## K2HgSnS4 (C2)
HSE06 results
remark: doubtful: it relaxed to a cell whose proportions differ from the given one's by over 8%
calculated minimum vertical band gap: 2.735 eV
hole effective mass (harmonic mean over directions): 1.421 mₑ

## PrCd₃P₃ (P6₃/mmc)
r²SCAN results
cV(298 K): 0.286 kJ/(kg K)